DFT results

r2SCAN+U run on Co3(BO3)2 kotoite, neutral cobalt vacancy (V_Co), site 2a at 0 0 0, Co-rich finished: change in net magnetisation = -5 μB
r2SCAN run on CaAl2S4 [Fddd], neutral calcium vacancy (V_Ca), site 8b at 0.12 0.12 0.62, Ca-rich finished: change in net magnetisation = 0.0 μB
r2SCAN+U run on Sr3CoRuO6 [C2/c], neutral cobalt vacancy (V_Co), Co-rich finished: change in net magnetisation = 1 μB
r2SCAN run on β-MgMoO4 [C2/m], neutral Mg vacancy, site 4g at 0 0.18 0, Mg-rich finished: change in net magnetisation = 0.0 μB